Q: What does LDA (VWN) give for HfNiGe (F4̄3m, cubic) (under biaxial strain of -3.6% in the (001) plane)?
A: The electron band mass is 0.67 m₀.

Task: estimate the WC result for Tl₂CdCl₄ (I4/mmm, tetragonal).
Answer: electron band mass 0.39 m₀